Calculated properties

Ba₃CoC₃N₃ in P6₃/m was studied in DFT-r2SCAN, where its mean longitudinal polar phonon equals 35 meV.

PdIr₄La₇ in Cm was studied in DFT-r2SCAN, where its electrons per atom (filled shells, La 5d) equals 2.1, its band centre from the Fermi level (filled shells, La 5d) equals -2.35 eV, its electrons per atom (filled shells, La 4f) equals 0.2, its band centre from the Fermi level (filled shells, La 4f) equals -2.19 eV, its electrons per atom (filled shells, Ir 5d) equals 8.1 and its band centre from the Fermi level (filled shells, Ir 5d) equals -2.47 eV.

ordered USe₀.₅S₀.₅ in R3̄m was studied in DFT-r2SCAN, where its resistivity times mean free path along worst axis equals 71.5 ×10⁻¹⁶ Ω m².

Within r2SCAN with the coupling to phonons, Sc6Ni2N in P21/c is found to have a Sommerfeld coefficient γ in r2SCAN of 46.89 mJ/(mol K²).

Within r2SCAN with HSE06 band edges, HfAl₃ on 3C-SiC(110) (remark: this method failed its lab check) is found to have an electron barrier of 0.57 eV and a hole barrier of 1.65 eV.

AgZrBr6 in C2/m was studied in r2SCAN+rVV10, where its electron mass within layers equals 2.1 m_e, its electron density of states mass equals 5.1 m_e, its effective density of conduction states at 300 K equals 2.9e+20 per cm³, its distance to the next conduction band of its spin equals 2.04 eV, its hole mass equals 2.0 m_e and its hole mass within layers equals 1.6 m_e.

Within DFT-r2SCAN, Nb4C2SbAs in P-6m2 is found to have a width of hyperbolic range of 0.00 eV and a mean interband ε2 from 800 to 2500 nm of 37.

A randomly substituted solid solution of Hf₀.₆₂₅Cr₀.₃₇₅O₂ in P2₁/c was studied in DFT-r2SCAN, where its energy of formation equals -3.06 eV per atom.